Simulation summary

CaLaAuCd (F-43m)
functional: optB86b-vdW
unit cell volume (Z = 4): 421.0 Å³